First-principles data

formula; space group; method; volume of the conventional unit cell (18 atoms) [Å³]
Co3Fe2TaSb3; Imm2; DFT (r2SCAN); 300.4